First-principles data

formula; symmetry; system; functional; remark; result
Ti3Sn7O20; Cmmm; v_O defect, 8o site at (0.2, 0, 0.3); DD-RSH-CAM; further charges may be stable; "(+2/0) level relative to the valence band maximum 3.24 eV; (+2/0) level's depth below the conduction band minimum 1.86 eV"
octalithium plumbate (Li8PbO6); R-3; Cr_Li defect; hybrid DFT (HSE06); -; "(+4/+3) level relative to the valence band maximum 0.13 eV; (+4/+3) level's depth below the conduction band minimum 3.96 eV; (+3/+2) level relative to the valence band maximum 2.47 eV; (+3/+2) level's depth below the conduction band minimum 1.62 eV; (+2/+1) level relative to the valence band maximum 2.59 eV; (+2/+1) level's depth below the conduction band minimum 1.49 eV"